Computed values

compound	symmetry	theory	unit cell volume (hexagonal axes) [Å³]	number of atoms in the cell
BaBi₃Po₆	No. 166	r²SCAN+rVV10	1147	30